formula, space group, theory, unit-cell volume (hexagonal axes) [Å³], number of formula units Z
YZn₄Ge₂, "R3̄m, No. 166", r2SCAN meta-GGA, 418.1, 3